Simulation summary

Crystal	Symmetry	Theory	Remark	Net magnetic moment [μB/formula unit]
PdCrO2	R-3m	AM05	in its own antiferromagnetic order	0.00
HgKSb	P4/nmm, no. 129	r2SCAN meta-GGA	-	0.00
AlFe2	I4/mmm, no. 139	LDA (VWN)	-	3.27
NdPd2Sn2	I4/mmm, no. 139	PBEsol+SOC	another spin order may be lower	3.57
GdIn3	Pm-3m, no. 221	HSEsol	in its own antiferromagnetic order	0.00
Cu2Si2U	I4/mmm, no. 139	HSE06 hybrid DFT	other calculations of this phase find no net moment	2.77
CoInRhZr	F-43m, no. 216	r2SCAN meta-GGA	-	0.00
Ba2CeO6Ta	C2/m, no. 12	r²SCAN+U	-	1.0
Ir2Mo3O12	R-3c	r²SCAN+U	-	0.00
Be3FeV2	P63/mmc, no. 194	r2SCAN meta-GGA	-	0.00
AgAl4Co3	P3m1, no. 156	HSE06 hybrid DFT	another spin order may be lower	5.24
Cu2Ga4Ho3	P3m1, no. 156	r2SCAN meta-GGA	4f moments left out	0.00
Br6Ca2Sr	R-3, no. 148	r²SCAN+rVV10	-	0.00
Al2GaO12V3	I-4, no. 82	HSE06 hybrid DFT	-	0.00
CoMgNi	Cmcm, no. 63	r2SCAN meta-GGA	-	2.09
GeMnTe3	P-31m, no. 162	r2SCAN meta-GGA	-	4.0
C5Cr2Ta2Ti	I4/mmm, no. 139	r2SCAN meta-GGA	another spin order may be lower	4.86
Hg3In2Se6	R3, no. 146	r²SCAN+rVV10	-	0.00
CuGeHo	P63mc, no. 186	r2SCAN meta-GGA	4f moments left out	0.00
CoMn4Nb5	P4/mmm, no. 123	r2SCAN meta-GGA	another spin order may be lower	1.77
Fe2Mn2PS3	Amm2, no. 38	r2SCAN meta-GGA	-	0.00
AgF4Y	P4/mmm, no. 123	PBE0	-	0.00
Mn4Si4Y3	Immm, no. 71	DFT (PBE)	-	0.00
KMn4NaO9	C2/m, no. 12	PBE+U	another spin order may be lower	12.0
V4Ga2C	Fd-3m	r2SCAN meta-GGA	-	0.00
NiBBi	Pc	r²SCAN+rVV10	-	0.00
AlMnPa	Imma, no. 74	r2SCAN meta-GGA	-	1.91
CoO3Ti	R-3, no. 148	optB88-vdW+U	other calculations of this phase find no net moment	3.02
Ca6O8Zr	Fm-3m, no. 225	r2SCAN meta-GGA	-	0.00
Y6AgAl	I4/mmm	r2SCAN meta-GGA	-	0.00
ZrTi2Ni3As	P4/nmm	r2SCAN meta-GGA	the magnetic order is undecided	0.83
Co7Ni2	P-31m, no. 162	r2SCAN meta-GGA	-	14.20